DFT results

## double perovskite MoMgSr2O6 [I4/m, No. 87], element: Sr
r2SCAN+U, harmonic, at constant volume results
phonon heat capacity at 298 K in the harmonic approximation (r2SCAN+U): 196 J/(mol K)

## WNbSe2Te2 [P-6m2, No. 187]
PBEsol+DMFT results
Sommerfeld parameter γ: 21.780 mJ/(mol K²)

## NdZn3 [Pnma]
r²SCAN results
E_above_hull: 9 meV/atom
N(E_F): 0.56 per eV per atom
bare linear specific-heat coefficient γ_b: 5.28 mJ/(mol K²)
mass density: 7.34 g/cc

## Rh3Ca2Ge [R-3m, No. 166]
r²SCAN results
E_above_hull: 0.0 meV/atom
cohesive energy (E_coh): 4.74 eV per atom
N(E_F): 0.48 per eV per atom
bare linear specific-heat coefficient γ_b: 6.84 mJ/(mol K²)
mass density: 7.27 g/cc

## IrRh3V4 [Pmc2_1, No. 26]
r²SCAN results
E_above_hull: 5 meV/atom
cohesive energy (E_coh): 5.76 eV per atom
N(E_F): 0.43 per eV per atom
bare linear specific-heat coefficient γ_b: 8.08 mJ/(mol K²)
mass density: 10.86 g/cc
formation enthalpy with spin-orbit coupling: -0.488 eV per atom

## Ir3Ti4 [P-1, No. 2]
r²SCAN results
E_above_hull: 22 meV/atom
cohesive energy (E_coh): 6.59 eV per atom
N(E_F): 0.54 per eV per atom
bare linear specific-heat coefficient γ_b: 8.89 mJ/(mol K²)
mass density: 12.2 g/cc
formation enthalpy with spin-orbit coupling: -0.856 eV per atom

## Ca2GeSi2 [C2/m]
r²SCAN results
E_above_hull: 96 meV/atom
cohesive energy (E_coh): 3.94 eV per atom
N(E_F): 0.25 per eV per atom
bare linear specific-heat coefficient γ_b: 3.00 mJ/(mol K²)
mass density: 3.06 g/cc

## PtRu2La6Cl3 [C2/m, No. 12]
r2SCAN+rVV10 results
E_above_hull: 0.0 meV/atom
cohesive energy (E_coh): 5.43 eV per atom
N(E_F): 0.35 per eV per atom
bare linear specific-heat coefficient γ_b: 10.0 mJ/(mol K²)
mass density: 6.66 g/cc
formation enthalpy with spin-orbit coupling: -1.355 eV per atom

## MgNbNi2 [P4/mmm]
r²SCAN results
E_above_hull: 75 meV/atom
cohesive energy (E_coh): 4.49 eV per atom
N(E_F): 0.60 per eV per atom
bare linear specific-heat coefficient γ_b: 5.68 mJ/(mol K²)
mass density: 7.03 g/cc

## Ti6C2O3N [C2/m, No. 12]
r²SCAN results
E_above_hull: 6 meV/atom
cohesive energy (E_coh): 6.81 eV per atom
N(E_F): 0.43 per eV per atom
bare linear specific-heat coefficient γ_b: 12.2 mJ/(mol K²)
mass density: 5.23 g/cc

## Mg4NbRh5 [P4/mmm]
r²SCAN results
E_above_hull: 79 meV/atom
cohesive energy (E_coh): 4.57 eV per atom
N(E_F): 0.44 per eV per atom
bare linear specific-heat coefficient γ_b: 10.3 mJ/(mol K²)
mass density: 7.73 g/cc

## SrAu4In5 [C2/m]
r²SCAN results
E_above_hull: 88 meV/atom
cohesive energy (E_coh): 3.15 eV per atom
N(E_F): 0.29 per eV per atom
bare linear specific-heat coefficient γ_b: 6.8 mJ/(mol K²)
mass density: 9.59 g/cc
formation enthalpy with spin-orbit coupling: -0.407 eV per atom